{"formula": "LaMg₂VN₄", "sg": "Pmn2₁", "xc": "r2SCAN", "RMS atomic displacement (La, a axis, 298 K) [Å]": 0.083, "rms displacement of La along the b axis at 298 K [Å]": 0.096, "root-mean-square displacement of lanthanum along the c axis at 298 K [Å]": 0.086, "RMS atomic displacement (Mg, a axis, 298 K) [Å]": 0.084, "rms displacement of Mg along the b axis at 298 K [Å]": 0.082, "root-mean-square displacement of magnesium along the c axis at 298 K [Å]": 0.088}
{"formula": "Mg₄FeO₅", "sg": "P-1", "xc": "r²SCAN+U", "RMS atomic displacement (Mg, a axis, 298 K) [Å]": 0.064, "rms displacement of Mg along the b axis at 298 K [Å]": 0.064, "root-mean-square displacement of magnesium along the c axis at 298 K [Å]": 0.066, "RMS atomic displacement (Fe, a axis, 298 K) [Å]": 0.066, "rms displacement of Fe along the b axis at 298 K [Å]": 0.063, "root-mean-square displacement of iron along the c axis at 298 K [Å]": 0.061}